First-principles data

According to HSE12, a sheet of Ge8SeS3Te4 (remark: doubtful) has an ionisation energy of 4.43 eV. At the HSE06 level, RuPtNiAl [F-43m] shows an E_form of -0.21 eV per atom. At the HISS level, a Zn-for-Mo substitution in tetragonal strontium molybdate(VI) (1 of 8 replaced) (remark: doubtful) shows a theoretical maximum gap around the Fermi energy of 4.396 eV. According to r2SCAN with spin–orbit coupling, BaZnPb [P63/mmc] (remark: The undoped crystal's own electrons and holes change the coefficient by 10 μV/K or more up to 10²⁰ per cm³ at 300 K, up to 10²⁰ at 600 K and up to 10²¹ at 900 K, and the second set's often at heavier doping and lower temperature too. Those values, of which some even have their sign reversed, hang on the overlap, and on giving electrons and holes the same relaxation time. r2SCAN can close a real gap) has a thermoelectric power of the undoped crystal at 300 K of -30 uV/K, a thermoelectric power of the undoped crystal at 600 K of -47 uV/K and a thermoelectric power of the undoped crystal at 900 K of -53 uV/K. According to PBEsol+DMFT, Y3TiO6 [R3] has a maximum dynamically screened moment of a d shell in the paramagnetic state of 0.942 Bohr magnetons and a largest instantaneous d-shell moment m_inst of 1.321 Bohr magnetons. At the HSE06 level, MgAl2S4 [R-3m] shows an ε∞ of 4.45, a refraction index of 2.11, a birefringence magnitude of 0.064, a sub-bandgap reflectance of 0.127 and an electronic polarizability of 18.3 Å³ per formula unit. At the r2SCAN level, Pd2InO4 [I41/a] shows an electronic DOS at the Fermi energy of 0.19 per eV per atom. According to DD-r2SCANH, Na2SrPbCl6 [R3] (fixed Na2SrPbBr6 cell) has a theoretical Eg (direct) of 7.295 eV.